Simulation summary

CeBr2Cl (space group P21/m)
functional: r²SCAN+U
μ_Ce: 0.99 μ_B

Ba3PN (space group P63/mmc)
functional: r²SCAN+rVV10
energy spacing of the two uppermost valence bands: 0.15 eV

In4SbBi3 (space group P-43m)
functional: optB88-vdW
lowest optical-branch frequency at the BZ center (negative for an imaginary mode): 17.04 cm⁻¹

Cr2AlSi3 (space group P4mm)
functional: DFT-r2SCAN
nearest-neighbour Cr–Si distance: 2.45 Å
d_NN(Si–Si): 2.47 Å
nearest-neighbour Al–Si distance: 2.53 Å

Tl2CdSnTe4 (space group I-42m)
functional: r²SCAN + spin-orbit coupling
remark: The undoped crystal's own electrons and holes change the coefficient by 10 μV/K or more up to 10¹⁸ per cm³ at 600 K and up to 10¹⁹ at 900 K, and the second set's often at heavier doping and lower temperature too. Those values, of which some even have their sign reversed, hang on the gap, and on giving electrons and holes the same relaxation time. r2SCAN usually makes a gap too narrow. HSE06 gives these bands a gap of 0.68 eV
intrinsic a-axis conductivity per unit relaxation time (σ_a/τ) at room temperature: 0.00018 ×10¹⁸ per Ω m s
intrinsic a-axis conductivity per unit relaxation time (σ_a/τ) at T = 600 K: 0.054 ×10¹⁸ per Ω m s
intrinsic a-axis conductivity per unit relaxation time (σ_a/τ) at T = 900 K: 0.46 ×10¹⁸ per Ω m s
ratio of c-axis electrical conductivity to relaxation time at room temperature without doping: 0.00015 ×10¹⁸ per Ω m s
ratio of c-axis electrical conductivity to relaxation time at 600 K without doping: 0.043 ×10¹⁸ per Ω m s
ratio of c-axis electrical conductivity to relaxation time at 900 K without doping: 0.36 ×10¹⁸ per Ω m s

Mg3Rh5Si6 (space group Pmmn)
functional: DFT-r2SCAN
imaginary dielectric function ε_2 (interband only) at 3 eV: 13
imaginary dielectric function ε_2 (interband only) at 5 eV: 6.9

BiNbO4 (space group P-1), electrons
functional: HSE06 + spin-orbit coupling
thermoelectric power at room temperature and a carrier density of 1e+18 cm⁻³: -702 μV K⁻¹
thermoelectric power at room temperature and a carrier density of 1e+19 cm⁻³: -504 μV K⁻¹
thermoelectric power at room temperature and a carrier density of 1e+20 cm⁻³: -308 μV K⁻¹
thermoelectric power at room temperature and a carrier density of 1e+21 cm⁻³: -121 μV K⁻¹

ScInN2 (space group R3m)
functional: DFT-r2SCAN
theoretical E_g^dir: 1.672 eV